DFT results

| Compound | Space group | System | Method | Remark | Result | measured |
|---|---|---|---|---|---|---|
| Sr<sub>4</sub>AlNbO<sub>8</sub> | P2<sub>1</sub>/c | - | DFT-r2SCAN | without LO-TO splitting | highest-frequency Γ mode without LO–TO splitting 815 1/cm | - |
| B20 PtAl | P213 | +0.5% uniaxial strain along [110] | DFT-r2SCAN | - | average volume per atom 14.5 A^3/atom | - |
| ilmenite CdSnO3 | R-3 | -1% uniaxial strain along [11-20] | PET-OMAD-S+D3(BJ) (machine-learned potential) | - | average volume per atom 12.7 A^3/atom | - |
| WRh<sub>5</sub>Pt<sub>2</sub> | I4/mmm | - | DFT-r2SCAN | - | lightness in the CIE L*a*b* color space 88; color coordinate a* -1; b* coordinate in CIELAB colour space 2; CIELAB chroma C* 2 | - |
| Mg<sub>3</sub>ZnO<sub>4</sub> | Cm | - | evGW0 | - | theoretical E<sub>gap</sub> 5.84 eV | - |
| ScPtB<sub>4</sub> | Pbam | - | DFT-r2SCAN | - | real dielectric function ε<sub>1</sub>(633 nm) 4.7; imaginary part of the dielectric function at 633 nm 11 | - |
| Fe2ScTiO6 | R3 | - | r2SCAN+U | - | density 4.66 g/cm3 | - |
| SrLa<sub>3</sub>Mn<sub>4</sub>Sn<sub>4</sub> | Pm | - | DFT-r2SCAN | - | average volume per atom 26.4 A^3/atom | - |
| Sr2GaSi | P21/m | - | DFT-r2SCAN | - | shear modulus G 29.4 GPa; Young's modulus 70.7 GPa; negative ratio of transverse to axial strain 0.20; density 3.85 g/cm3; incompressibility K 39.3 GPa; universal anisotropy index A^U 0.21 | - |
| CsAcSeS | R3m | - | r2SCAN+rVV10 | - | electron occupation of the 5p subshell per cesium atom 5.9; centroid of the occupied Cs 5p PDOS (E<sub>VBM</sub> = 0) -7.72 eV; electron occupation of the 6d subshell per actinium atom 1.7; electron occupation of the 5f subshell per actinium atom 0.5; centroid of the occupied Ac 5f PDOS (E<sub>VBM</sub> = 0) -1.75 eV; electron occupation of the 4p subshell per selenium atom 4.8 | - |
| Hf3Pt12Al | P4/mmm | - | DFT-r2SCAN | - | DOS at E<sub>F</sub> with SOC 0.29 per eV per atom; spin-orbit-corrected cohesive energy E<sub>coh</sub> 6.24 eV per atom | - |
| SrCaSe<sub>2</sub>S<sub>2</sub> | Pnc2 | - | DFT-r2SCAN | - | theoretical E<sub>gap</sub> 1.20 eV | - |
| Li<sub>4</sub>MnFe<sub>3</sub>O<sub>8</sub> | C2/m | - | r2SCAN+U shifted to the HSE06 gap | - | long-wavelength refractive index 2.12; high-frequency dielectric constant ε<sub>∞</sub> 4.49; real part of the complex refractive index at 589 nm 2.28; birefringence in the long-wavelength limit 0.278; birefringence at 589 nm 0.432; direct absorption edge (α = 1 μm⁻¹) 2.33 eV | - |
| TiNiAl<sub>2</sub> | P4/mmm | neutral V<sub>Al</sub>, 32-atom supercell, referenced to the pure elements | MACE-MPA-0 (machine-learned potential) | - | defect formation enthalpy ΔH<sub>f</sub> 2.63 eV | - |
| InAlF<sub>4</sub> | I4/mcm | - | DFT-r2SCAN | - | valence-band separation E<sub>v1</sub> − E<sub>v2</sub> 0.73 eV | - |
| orthoferrite TmFeO<sub>3</sub> | - | - | DFT-r2SCAN | - | mean atomic spin moment of iron including its induced spin density 4.73 μ_B | - |
| YInS<sub>3</sub> | Ama2 | - | DFT-r2SCAN | signs depend on the cell's orientation | NLO coefficient d33 -12.8 pm/V; NLO coefficient d31 12.1 pm/V; NLO coefficient d32 2.70 pm/V | - |
| Cu2CdGeSeS3 | Cm | - | r2SCAN + spin-orbit coupling | The undoped crystal's own electrons and holes change the coefficient by 10 μV/K or more up to 10¹⁸ per cm³ at 600 K and up to 10¹⁹ at 900 K, and the second set's often at heavier doping and lower temperature too. Those values, of which some even have their sign reversed, hang on the gap, and on giving electrons and holes the same relaxation time. r2SCAN usually makes a gap too narrow. HSE06 gives these bands a gap of 1.40 eV | undoped thermopower S at 600 K with relaxation time inversely proportional to the DOS -472 uV/K; undoped thermopower S at 900 K with relaxation time inversely proportional to the DOS -297 uV/K | - |
| Pb<sub>2</sub>Se<sub>3</sub> | P-3m1 | - | optB86b-vdW | - | magnetization M 0.00 Bohr magnetons per atom | - |
| NiInF<sub>6</sub> | P-1 | - | r2SCAN+U | - | on-site magnetic moment m_Ni 0.94 μ_B | - |
| Ce3Ni2Sn7 | Cmmm | - | DFT-r2SCAN | - | mean Bader basin volume V<sub>Bader</sub> of Ce 22.9 Å³; mean Bader basin volume V<sub>Bader</sub> of Ni 16.2 Å³; mean Bader basin volume V<sub>Bader</sub> of Sn 27.0 Å³ | - |
| chalcopyrite BeCN<sub>2</sub> | - | - | r2SCAN+rVV10 | - | formation energy per atom -0.54 eV per atom | - |
| C<sub>8</sub>H<sub>8</sub>O<sub>4</sub>F<sub>2</sub> | P-1 | - | r2SCAN+rVV10 shifted to the HSE06 gap | - | theoretical onset energy in excess of the band gap E<sub>g</sub> 0.03 eV; direct absorption edge (α = 10 μm⁻¹) 3.36 eV; α<sub>dir</sub>(589 nm) 0.00 per μm; ideal solar cell efficiency for a 0.5 μm thick absorber with direct absorption only 2.1 % | - |
| Y2Pt2In | P4/mbm | - | DFT-r2SCAN | - | theoretical E<sub>gap</sub> 0.00 eV | - |
| ZnO<sub>2</sub>(1 1 0) surface | Pa-3 | top layer O, then Zn<sub>2</sub>O<sub>2</sub> | DFT-r2SCAN | - | position of filled surface states above the valence band edge 0.18 eV; energy separation of unfilled surface states below the conduction-band bottom 0.70 eV; mean of the two principal surface stresses (tension positive) 1.8 N/m | - |
| Zr<sub>3</sub>Ir<sub>2</sub>CuZn<sub>2</sub>Al | Amm2 | - | DFT-r2SCAN | - | mean Bader basin volume V<sub>Bader</sub> of Zr 13.6 Å³; mean Bader basin volume V<sub>Bader</sub> of Ir 25.6 Å³; mean Bader basin volume V<sub>Bader</sub> of Cu 18.8 Å³; mean Bader basin volume V<sub>Bader</sub> of Zn 15.4 Å³; mean Bader basin volume V<sub>Bader</sub> of Al 9.8 Å³ | - |
| CdGa<sub>4</sub>P<sub>4</sub>S | R3m | - | DFT-HSE06 | - | theoretical smallest direct gap 2.36 eV; theoretical band gap in the presence of spin-orbit coupling 2.33 eV | - |
| ErRhGa | Pnma | - | DFT-r2SCAN | 4f moments left out | magnetization M 0.00 Bohr magnetons per atom | - |
| Cu<sub>4</sub>Zn<sub>3</sub>Al<sub>2</sub> | P-3m1 | - | DFT-r2SCAN | - | lightness in the CIE L*a*b* color space 84; color coordinate a* -1; b* coordinate in CIELAB colour space -3; CIELAB chroma C* 3 | - |
| Ag<sub>2</sub>CdGeS<sub>4</sub> | I-42m | - | DFT-r2SCAN | - | density 4.771 g/cm3; nearest-neighbor distance averaged over all atoms 2.354 angstrom; cell length a 5.609 angstrom; lattice parameter c 11.71 angstrom; mean Ge-site bond distance (CN = 4) 2.236 angstrom | Ag2CdGeS4 (orthorhombic): density = 4.827 g/cm³ (calculated from X-ray cell) |
| RbF(100) on Cu<sub>3</sub>NbSe<sub>4</sub>(100) | - | - | r2SCAN+rVV10 | - | shortest distance across the interface 1.89 angstrom | - |
| SrMg<sub>2</sub>Hg<sub>2</sub> | I4/mmm | ε<sub>biax</sub> = +2.4% in the (100) plane | r2SCAN+D4 | doubtful: the k-mesh, or the interpolation on it, may be too coarse | DOS near E<sub>F</sub> (about ±0.2 eV) 0.531 states/eV per atom | - |